Computed values

With DFT (r2SCAN), we obtain for hexagonal Cs2Co2O5 in P6_3 a total magnetic moment of 0.00 μB/formula unit.
With PBE+U, we obtain for Cs2CuCr3F12 in R-3m (remark: another spin order may be lower) a net magnetic moment of 9.0 μB per formula unit.